Simulation summary

r2SCAN meta-GGA predicts that Cu2MnPd3 [Cmmm] has a unit cell volume (Z = 4) of 329.5 Å³.

HSE06+D3 gives Al2GeS4 [P31m] a unit cell volume (Z = 3) of 437.2 Å³ and a volume per atom of 20.82 Å³.

r2SCAN meta-GGA gives AlNi7S16 [R-3] a unit cell volume (hexagonal axes) of 1118 Å³ and a number of formula units Z of 3.

r2SCAN meta-GGA gives Ag2Au5Cu2 [C2/m] a unit cell volume of 292.5 Å³ and a number of atoms in the cell of 18.

r2SCAN meta-GGA predicts that KNaSe [F-43m] has a unit cell volume of 389.2 Å³, a number of atoms in the cell of 12 and a volume per atom of 32.43 Å³.

GGA-PBE gives rocksalt LaS a unit cell volume (8 atoms) of 203.1 Å³ and a volume per atom of 25.38 Å³.

GGA-PBEsol predicts that Ba2SiSeS4 [Cm] has a unit cell volume of 428.8 Å³ and a number of atoms in the cell of 16.

r2SCAN meta-GGA predicts that InMgPdZr [F-43m] has a unit cell volume of 309.1 Å³ and a number of atoms in the cell of 16.